First-principles data

crystal	symmetry	system	theory	remark	result
TlRuCrO6	P-31m, #162	-	DFT (PBEsol)	-	average DOS within approximately ±0.4 eV of the Fermi level 0.611 states/eV per atom; spin polarization around the Fermi energy 29.81 %; largest local magnetic moment (spin contribution) 1.498 μB
cubic LiF (100) with a tetragonal GeO2 (100) overlayer	-	-	r2SCAN+rVV10	-	separation work 0.427 J/m2; minimum distance across the interface d_min 2.10 angstrom; interfacial dipole energy 0.224 eV
Bi2CuScS5	Cmc2_1, #36	-	r2SCAN meta-GGA	-	band-gap shift per unit pressure -36.4 meV/GPa; theoretical band-gap deformation potential dE_g/d ln V 0.77 eV; theoretical aV (lowest direct gap) 0.77 eV; inverse volume compressibility 21.2 GPa
Ti6O11	P-1, #2	-	r2SCAN+U	-	Js 0.030 T
RbCd(CO3)F	P-6m2, #187	-	r2SCAN meta-GGA	-	electron effective mass in the ab plane 0.40 mₑ; electron effective mass along [001] 0.51 mₑ
Pd3Pt4Sn	Pmma, #51	-	r2SCAN meta-GGA	-	mean Bader charge on palladium atoms 0.03 e; mean Bader charge on platinum atoms -0.31 e; mean Bader charge on tin atoms 1.16 e
Ba3Sr4Ag	P4/mmm, #123	-	r2SCAN meta-GGA	-	Sr–Ag nearest-neighbor distance 3.45 angstrom; closest Sr–Sr contact distance 3.76 angstrom; closest Ba–Ba contact distance 4.08 angstrom
Pt9Ga2Sn	P4/mmm, #123	-	r2SCAN meta-GGA	-	interband ε2 at 3 eV 17; interband ε2 at 5 eV 7.9
Na2Cr2TiS6	C2/m, #12	-	r2SCAN meta-GGA	-	heat capacity per unit mass at constant volume and 298 K 0.632 J/g·K
film of cubic Ni3Si (110) on cubic Sc2O3 (110)	-	-	r2SCAN+rVV10 with HSE06 band edges	this method failed a lab check: a barrier's change between two metals on one substrate	Ec − EF at the interface 2.15 eV; EF − Ev at the interface 3.54 eV
SrIn2Ga2	I4/mmm, #139	-	r2SCAN meta-GGA	-	interband ε2 at 0.5 eV 49; interband ε2 at 0.75 eV 22; interband ε2 at 1 eV 21; interband ε2 at 1.25 eV 25; interband ε2 at 1.5 eV 30; interband ε2 at 2 eV 30
LuNb6Cl18	R-3, #148	-	r2SCAN+rVV10	-	Pugh's ratio B/G 1.30; longitudinal sound velocity 3.60 km/s; shear sound velocity 2.22 km/s; average sound velocity 2.45 km/s; ΘD 251 K; κph,min 0.53 W/mK
C15H10O2	P-1, #2	at 1 GPa	r2SCAN+D3(BJ)	-	maximum first-shell O–neighbour separation r_max 1.234 angstrom; volume change -6.022 %
Ca2CdP2	Cmc21	-	r2SCAN meta-GGA	signs depend on the cell's orientation	SHG coefficient d33 -13.3 pm/V; SHG coefficient d32 -9.17 pm/V; SHG coefficient d31 6.86 pm/V
CrThS3	Pnma, #62	(010) surface plane, terminated by half a layer of Cr over S, from the bulk band edges	HSE06 hybrid DFT	-	VBM depth below vacuum 6.05 eV
SiGe	-	Fe migration by the interstitial mechanism, ordered zinc-blende, charge +1, unpaired electrons: 3	RPA+ on r2SCAN's orbitals	The search reached its limit of time before it had tried every likely hop, so a lower path is likelier than usual	energy barrier for migration in three dimensions 0.58 eV
Na3HoSi2O7	P6_3/m, #176	-	r2SCAN meta-GGA	-	m* of holes parallel to the (001) plane 43 mₑ; hole effective mass along the c axis 13 mₑ
Cr3Si4	I4/mmm, #139	(110) surface plane, terminated by Cr3Si4 over Cr3Si4	r2SCAN meta-GGA	-	specific surface energy 1.93 J/m2
alpha-BaZn2As2	Pnma	-	r2SCAN + spin-orbit coupling	The undoped crystal's own electrons and holes change the coefficient by 10 μV/K or more up to 10¹⁸ per cm³ at 600 K and up to 10¹⁹ at 900 K, and the second set's often at heavier doping and lower temperature too. Those values, of which some even have their sign reversed, hang on the gap, and on giving electrons and holes the same relaxation time. r2SCAN usually makes a gap too narrow. HSE06 gives these bands a gap of 0.72 eV	S (undoped, τ ∝ 1/DOS, 600 K) -140 uV/K; S (undoped, τ ∝ 1/DOS, 900 K) -155 uV/K
SnGeO4	Cmmm, #65	holes in the valence band	HSE06 + spin-orbit coupling	-	thermopower S with 1e+18 carriers/cm³ at 300 K 536 uV/K; thermopower S with 1e+19 carriers/cm³ at 300 K 340 uV/K; thermopower S with 1e+20 carriers/cm³ at 300 K 157 uV/K; thermopower S with 1e+21 carriers/cm³ at 300 K 47 uV/K
cubic GaN (110) covered by cubic LaAlO3 (110)	-	-	r2SCAN+rVV10 with HSE06 band edges	-	valence-band edge of LaAlO3 above that of GaN -1.67 eV; conduction-band edge of LaAlO3 above that of GaN 0.20 eV
SrLaCuS3	Cmcm	-	r2SCAN meta-GGA	-	C44 -0.4 GPa; C55 34.6 GPa; C66 37.5 GPa
Sr8PtAg2	C2/m, #12	-	r2SCAN meta-GGA	-	Pt 5d electron count per atom (filled states) 9.6; centre of gravity of the occupied Pt 5d states with respect to the Fermi energy -3.18 eV; Ag 4d electron count per atom (filled states) 9.9; centre of gravity of the occupied Ag 4d states with respect to the Fermi energy -5.09 eV
YF3	P-3c1, #165	-	HSE06 hybrid DFT	-	theoretical lowest direct bandgap 10.02 eV
MgGa4	I4/mmm	-	r2SCAN meta-GGA	-	theoretical bandgap energy 0.00 eV
CuCrVS4	Imma, #74	-	r2SCAN meta-GGA	-	avg. imaginary dielectric constant from band-to-band transitions (800–2500 nm) 11.7; mean absorption cross section per unit volume of a small sphere in water at wavelengths from 700 to 1350 nm 8.87 μm² per μm³; mean absorption cross section per unit volume of a small sphere in water at wavelengths from 400 to 700 nm 10.4 μm² per μm³
HfSiO4	I41/amd	Fe migration by the interstitial mechanism, zircon-type, charge 0, unpaired electrons: 2	HSE06 hybrid DFT	-	[0 0 1] migration barrier 0.36 eV
Nb3W	P4/mmm, #123	spin-orbit: if heavy	Eliashberg theory (on r2SCAN's linear response, with PBEsol's spin-orbit correction)	-	isotropic Eliashberg Tc (r2SCAN, SOC-corrected where applicable) 10.6 K; anisotropic Eliashberg Tc (r2SCAN, with any spin-orbit correction) 11.0 K; electron-phonon mass enhancement parameter λ 1.06; ω_log 13.9 meV; electronic heat capacity coefficient calculated with r2SCAN, after any correction for spin-orbit interaction 19.84 mJ/(mol K²); defect-free London length λL calculated with r2SCAN, including the spin-orbit correction if any 41 nm
amorphous Sn54Zn46 oxide	-	-	r2SCAN+rVV10	a learned potential made the glass	mass density 6.278 g/cm³; Young's modulus 113.636 GPa; average cation coordination 5.256; mean bond distance 2.040 angstrom; ΔEf -1.683 eV atom⁻¹
Tl2GaGe2Si2BO12	I4_1, #80	-	r2SCAN meta-GGA	-	ρ 5.07 g/cm³; formation energy ΔEcp relative to the most competing phases 15 meV/atom; atomization energy per atom 5.39 eV atom⁻¹
Am(H2SO4)2(HSO4)2	P-1, #2	-	r2SCAN+rVV10	-	modulus of the Am atomic spin moment with SO coupling 6.16 μB; net spin moment with SOC 6.87 μB per formula unit
Mn2Ru3Ga	Cmmm, #65	-	r2SCAN meta-GGA	-	bare plasma frequency ωpl 3.45 eV; rms Fermi velocity ⟨v_F²⟩^(1/2) 2.90 ×10⁵ m/s; product of electrical resistivity ρ and carrier mean free path λ 13.2 ×10⁻¹⁶ Ω m²; lowest plasma frequency ωp 2.65 eV; Drude plasma energy (maximum over directions) 4.21 eV; ρ × λ (best axis) 9.95 ×10⁻¹⁶ Ω m²